Simulation summary

PET-MAD-S 1.6 (machine-learned potential) predicts that trigonal PdCuAl₂ [P3̄m1, #164] has a volume of the conventional unit cell of 63.51 Å³, a number of formula units Z of 1 and a volume per atom of 15.88 Å³. r2SCAN+U predicts that rhombohedral KNpF₆ [R3̄m, #166] has a volume of the conventional unit cell (hexagonal axes) of 626.6 Å³ and a number of formula units Z of 3. HSE06 predicts that Mo2NiPt [Pmm2] has a volume of the conventional unit cell (4 atoms) of 55.77 Å³ and a volume per atom of 13.94 Å³. PET-OMat-S (machine-learned potential) predicts that rhombohedral LaPtCu₂ [R3m, #160] has a volume of the conventional unit cell (hexagonal axes, Z = 3) of 236.7 Å³. PBEsol predicts that tetragonal MgZr₂Mo [P4/mmm, #123] has a volume of the conventional unit cell (Z = 1) of 79.45 Å³. r2SCAN predicts that orthorhombic Ba₃SnS [Pnma, #62] has a volume of the conventional unit cell of 842.6 Å³ and a number of atoms in the cell of 20. r2SCAN gives double perovskite Ba₂ScSbO₆ a volume of the conventional unit cell of 555.6 Å³ and a number of atoms in the cell of 40. rSCAN gives NiAl [P3m1] a volume of the conventional unit cell of 74.85 Å³ and a number of atoms in the cell of 6. r2SCANh predicts that triclinic Ag₂₄ReP₂₃S₂₄ [P1, #1] has a volume of the conventional unit cell (Z = 1) of 1493 Å³. TM gives tetragonal IrRhIn₂ [P4/mmm, #123] a volume of the conventional unit cell (Z = 1) of 65.93 Å³. RPBE gives tetragonal ScTaO₄ [P4̄m2, #115] a volume of the conventional unit cell (Z = 1) of 66.91 Å³. LDA gives trigonal TiSiC₂ [P3m1, #156] a volume of the conventional unit cell (Z = 1) of 45.22 Å³.